DFT results

Crystal  Symmetry  Case  Method  Remark  Result  observed
GeSiON2  P21  -  r²SCAN  signs depend on the cell's orientation  linear electro-optic coefficient r22 -0.86 pm/V; linear electro-optic coefficient r32 0.74 pm/V; linear electro-optic coefficient r61 0.64 pm/V; linear electro-optic coefficient r12 0.55 pm/V; linear electro-optic coefficient r43 0.48 pm/V; linear electro-optic coefficient r52 0.37 pm/V  -
ZnSnSb2  I-42d  (111) surface  r2SCAN+rVV10  -  surface energy per unit area 0.70 J m-2  -
Ba3La4O9  R3, rhombohedral  -  r2SCAN+D3(BJ)  doubtful  directionally averaged hole effective mass (harmonic mean) 2.294 m₀  -
CaZn3(CO3)4  R32, rhombohedral  (01-12)-oriented surface, O-terminated, with O, ZnC, O and O beneath, from the bulk band edges  r²SCAN  -  surface ionization potential 6.88 eV  -
Ca2Co  I4/mmm  -  r²SCAN  -  volume-normalised absorption cross-section of a small spherical particle in water over 400–700 nm 28 μm²/μm³; volume-normalised absorption cross-section of a small spherical particle in water over 700–1350 nm 5.7 μm²/μm³  -
Ag3Cu3P2S8  P1, triclinic  electrons as charge carriers  r2SCAN + SOC  -  maximum PF/τ at 300 K with a Seebeck coefficient of at least 100 μV/K in magnitude 1.9 ×10¹⁰ W/(m K² s); maximum PF/τ at 600 K with a Seebeck coefficient of at least 100 μV/K in magnitude 8.1 ×10¹⁰ W/(m K² s)  -
Mn5Rh6As  Immm, orthorhombic  -  r²SCAN  -  partial DOS of Mn 3d states at E_F per eV and Mn atom 0.47; partial DOS of Rh 4d states at E_F per eV and Rh atom 0.49; partial DOS of As 4s states at E_F per eV and As atom 0.027; partial DOS of As 4p states at E_F per eV and As atom 0.11  -
La3Ni8Al  R3m, rhombohedral  -  r²SCAN  -  resistivity × MFP, worst axis 38.4 ×10⁻¹⁶ Ω m²  -
RbZnI3  Cmc2_1, orthorhombic  -  SevenNet-l3i5 (machine-learned potential)  -  atomic volume 48.9 A^3/atom  -
CaNb2O6  Fm-3m, cubic  -  r2SCAN+rVV10  -  mass per unit volume 4.41 g/cm³; decomposition energy ΔE_d (compound minus competing phases) 150 meV atom⁻¹; atomisation energy per atom 6.67 eV/atom  CaNb2O6 (Pbcn): density = 4.72 g/cm³
Gd3MnGaS7  P63  -  r2SCAN and HSE06  signs depend on the cell's orientation  piezoelectric charge constant (d14) 0.2 pC/N; piezoelectric charge constant (d15) 1.3 pC/N; piezoelectric charge constant (d31) 5.7 pC/N; piezoelectric charge constant (d33) -19.0 pC/N  -
LiCuO  I4/mmm, tetragonal  magnesium incorporated on the lithium sublattice, under the most favorable growth conditions for the defect  r2SCAN with HSE06 band edges  -  defect formation energy at the valence band maximum (q = +1) 0.77 eV; defect formation energy at the valence band maximum (q = 0) 2.90 eV  -
V2MoAl  Immm, orthorhombic  -  BEEF-vdW  -  D(E) averaged from about 0.4 eV below to about 0.4 eV above E_F 1.137 states/eV per atom  -
double perovskite La2MgGeO6  -  missing magnesium atom  r2SCAN with HSE06 band edges  further charges may be stable  PL band width W(300 K) for electron capture by the +2 state 1.15 eV  -
Zr2Rh  Pnma, orthorhombic  -  r²SCAN  -  EFG tensor eigenvalue V_zz for Rh 6.05 ×10²¹ V/m²; η_Q(Rh) 0.06  -
C2/m NbSb2(001)/P6_3mc GaN(11-20) Schottky contact  -  -  r2SCAN+rVV10 with HSE06 band edges  this method failed a lab check: a barrier's change between two metals on one substrate  n-type Schottky barrier height 0.98 eV; p-type Schottky barrier height 2.22 eV  -
monoclinic HfO2  P2_1/c, monoclinic  complex formed by an oxygen self-interstitial and sulfur incorporated on the oxygen sublattice  HSE06  S_O–O_i(0) has rearranged away from the named sites  total magnetic moment in charge state 0 0 μ_B  -
CeYTh2Se4  P2/m, monoclinic  -  r2SCAN+rVV10  -  net spin moment 0.00 μ_B/atom  -
BaGd2Te4  Pnma  -  r2SCAN+rVV10  -  Ba root mean square displacement (1D RMSD) at 298 K 0.112 Å; Gd root mean square displacement (1D RMSD) at 298 K 0.104 Å; Te root mean square displacement (1D RMSD) at 298 K 0.106 Å  -
double perovskite Ba2ScTaO6  Fm-3m, cubic  -  r²SCAN  -  mass per unit volume 7.09 g/cm³; decomposition energy ΔE_d (compound minus competing phases) -104 meV atom⁻¹; atomisation energy per atom 6.79 eV/atom  -
CsAgFe2I8  P-3, trigonal  -  HSE06  -  calculated VBM–CBM gap 1.92 eV  -
Cs4Rb2ZnFeO5  Cm  -  r2SCAN+U  -  largest on-site spin moment (sphere-integrated) 3.23 μ_B  -
Fm-3m Rb2S(111) deposited on R-3c Al2O3(0001)  -  -  r2SCAN+rVV10 with HSE06 band edges  -  valence-band edge of Rb2S above that of Al2O3 2.21 eV; conduction-band edge of Rb2S above that of Al2O3 -3.03 eV  -
Fm-3m PrH2(111)/Fm-3m Ar(111) junction  -  -  r2SCAN+rVV10  -  smallest cross-interface atomic separation 3.26 Å; interfacial dipole energy 0.30 eV  -